DFT results

compound  symmetry  method  unit cell volume [Å³]  number of formula units Z  volume per atom [Å³]
AlGa2Mn3  #65  DFT (r2SCAN)  161.5  2  13.45
GaCl2F  #71  r2SCAN+rVV10  151.6  2  18.95